Simulation summary

[DFT (r2SCAN)] Zr2Rh3Si (R-3m, rhombohedral): hull distance = 80 meV atom⁻¹, atomization energy per atom = 6.33 eV/atom, total density of states (TDOS) at EF = 0.52 per eV per atom, unenhanced Sommerfeld coefficient γ = 7.38 mJ/(mol K²), crystallographic density Dx = 9.05 g/cm3
[DFT (r2SCAN)] TiCuAuGa (F-43m, cubic): hull distance = 107 meV atom⁻¹, atomization energy per atom = 3.99 eV/atom, total density of states (TDOS) at EF = 0.46 per eV per atom, unenhanced Sommerfeld coefficient γ = 4.32 mJ/(mol K²), crystallographic density Dx = 10.45 g/cm3, formation energy E_f calculated with spin–orbit coupling (SOC) = -0.294 eV/atom
[r2SCAN+U] Mn2(PO4)3 (R-3, rhombohedral): hull distance = 82 meV atom⁻¹, total density of states (TDOS) at EF = 0.43 per eV per atom, unenhanced Sommerfeld coefficient γ = 17.3 mJ/(mol K²), crystallographic density Dx = 3.24 g/cm3
[DFT (r2SCAN)] baddeleyite TiO2: CV,m at 50 K = 3.0 J/(mol K), CV,m at 100 K = 14.7 J/(mol K), CV,m at 200 K = 39.3 J/(mol K), CV,m at 298 K = 53.4 J/(mol K), CV,m at 600 K = 68.1 J/(mol K), CV,m at 1000 K = 72.3 J/(mol K) [experiment: TiO2 (phase not stated): heat capacity = 56.4 J/(mol K) (298 K)]
[r2SCAN+rVV10] CsHoCoSe3 (Cmcm, orthorhombic): CV,m at 50 K = 66.6 J/(mol K), CV,m at 100 K = 112.2 J/(mol K), CV,m at 200 K = 138.0 J/(mol K), CV,m at 298 K = 144.0 J/(mol K), CV,m at 600 K = 148.2 J/(mol K), CV,m at 1000 K = 149.4 J/(mol K)
[DFT (r2SCAN)] Ag5ZnGa2 (Immm): hull distance = 84 meV atom⁻¹, atomization energy per atom = 2.63 eV/atom, total density of states (TDOS) at EF = 0.28 per eV per atom, unenhanced Sommerfeld coefficient γ = 5.36 mJ/(mol K²), crystallographic density Dx = 8.99 g/cm3
[DFT (r2SCAN)] Y3Mg3NiPt2 (P-62m, hexagonal): hull distance = 13 meV atom⁻¹, atomization energy per atom = 4.48 eV/atom, total density of states (TDOS) at EF = 0.85 per eV per atom, unenhanced Sommerfeld coefficient γ = 18.09 mJ/(mol K²), crystallographic density Dx = 6.98 g/cm3, formation energy E_f calculated with spin–orbit coupling (SOC) = -0.752 eV/atom
[DFT (r2SCAN)] Pd2CuZn3Al3 (P-62m, hexagonal): hull distance = 89 meV atom⁻¹, atomization energy per atom = 3.43 eV/atom, total density of states (TDOS) at EF = 0.25 per eV per atom, unenhanced Sommerfeld coefficient γ = 5.22 mJ/(mol K²), crystallographic density Dx = 7.21 g/cm3